First-principles data

r2SCAN+U gives monoclinic chromium(II) phosphate (Cr<sub>3</sub>(PO<sub>4</sub>)<sub>2</sub>) in P2<sub>1</sub>/c a conventional cell volume of 306.5 Å³ and a number of atoms in the cell of 26. DFT-PBEsol predicts that orthorhombic La-Ni-Al compound LaNi<sub>2</sub>Al<sub>5</sub> in Immm has a conventional cell volume of 268.4 Å³, a number of atoms in the cell of 16 and a volume per atom of 16.77 Å³.